Simulation summary

According to HSEsol, SrMg6Zn4 in P-6m2 has a conventional cell volume of 232.9 Å³ and a number of atoms in the cell of 11.